Computed values

C₁₄H₁₀MnN₆O₄ (space group Cc) was studied in r2SCAN+rVV10, where its principal EFG component Vzz at the Mn site equals 1.84 ×10²¹ V/m², its asymmetry parameter η of the Mn EFG tensor equals 0.21, its magnitude of CQ(Mn) equals 14.7 MHz and its position of the highest-frequency peak in the manganese NQR spectrum equals 4.37 MHz.
Within r²SCAN, CoFe₃Zr₂ (space group P6₃/mmc) is found to have a principal EFG component Vzz at the Co site of -5.59 ×10²¹ V/m², an asymmetry parameter η of the Co EFG tensor of 0.00, a magnitude of CQ(Co) of 56.8 MHz and a position of the highest-frequency peak in the cobalt NQR spectrum of 12.2 MHz.